crystal & symmetry & functional & result \\
\hline
FeMgSc2 & P4/mmm & HSE06 & unit cell volume 76.97 Å³; number of atoms in the cell 4 \\
boron nitride & P-6m2 & rev-vdW-DF2 & unit cell volume 35.62 Å³; number of formula units Z 2 \\
CuNi3 & Fmmm & PBEsol & unit cell volume (16 atoms) 169.3 Å³ \\
F2Mg2N2Ti & R-3m & r²SCAN & unit cell volume (hexagonal axes, Z = 3) 224.7 Å³ \\
AuCoCuSn & Ama2 & PBEsol & unit cell volume 235.6 Å³; number of atoms in the cell 16 \\
STeZn2 & R3m & Stillinger-Weber (force field) & unit cell volume (hexagonal axes) 291.3 Å³; number of formula units Z 3 \\
In2AlSb3 & C222 & r²SCAN & unit cell volume 796.3 Å³; number of atoms in the cell 24; volume per atom 33.18 Å³ \\
RuTi & Pnma & PBEsol & unit cell volume (8 atoms) 116.5 Å³ \\
Ca2Sc3Se6 & C2/m & MACE-MPA-0 (machine-learned potential) & unit cell volume 545.8 Å³; number of atoms in the cell 22; volume per atom 24.81 Å³ \\
AgOSeY & R-3m & HSE06 & unit cell volume (hexagonal axes) 447.4 Å³; number of atoms in the cell 24 \\
Ge4Pb3Si & Amm2 & r²SCAN+rVV10+SOC & unit cell volume 455.1 Å³; number of formula units Z 2 \\
Ga2LaRh3 & P6/mmm & mBEEF & unit cell volume 103.5 Å³; number of atoms in the cell 6 \\
yttrium metaborate & P21/c & r²SCAN+rVV10 & unit cell volume (40 atoms) 380.0 Å³ \\
CoNiCu3 & R3m & r²SCAN & unit cell volume (hexagonal axes) 167.1 Å³; number of formula units Z 3; volume per atom 11.14 Å³ \\
AlGaO3 & R3c & LDA & unit cell volume (hexagonal axes, Z = 6) 265.1 Å³ \\
N2TaW & P3m1 & PBE & unit cell volume 100.4 Å³; number of formula units Z 2 \\
manganese orthovanadate & Cmce & PBE+U & unit cell volume 650.0 Å³; number of formula units Z 4 \\
Hg4SeTe4Zn & Imm2 & r²SCAN & unit cell volume (20 atoms) 658.3 Å³; volume per atom 32.92 Å³ \\
As2Ga3Sb & P3m1 & PBE & unit cell volume (6 atoms) 155.2 Å³ \\
Ag2CdCl6Pb & R3 & r²SCAN & unit cell volume (hexagonal axes, 30 atoms) 780.0 Å³; volume per atom 26.00 Å³ \\
Gd5Si4 & Pnma & r²SCAN & unit cell volume (36 atoms) 864.4 Å³; volume per atom 24.01 Å³ \\
GaMgPd & I4mm & PET-OMat-S (machine-learned potential) & unit cell volume 98.23 Å³; number of atoms in the cell 6 \\
HfTiO4 & I41md & r²SCAN & unit cell volume 274.2 Å³; number of atoms in the cell 24 \\
Hg4STe3 & C2/m & MACE-MPA-0 (machine-learned potential) & unit cell volume 445.6 Å³; number of formula units Z 2 \\